DFT results

According to HSEsol, Ir2CuAl [Fm-3m] has a unit cell volume (Z = 4) of 205.7 Å³. According to HSE, NiAl2SiO6 [R3] has a unit cell volume (hexagonal axes, 30 atoms) of 254.4 Å³. At the PET-OMat-S (machine-learned potential) level, spinel ZnIn2O4 [Fd-3m] shows a unit cell volume of 741.8 Å³ and a number of atoms in the cell of 56. According to TPSS, Sr4N2HBr [R-3m] has a unit cell volume (hexagonal axes) of 535.8 Å³ and a number of atoms in the cell of 24.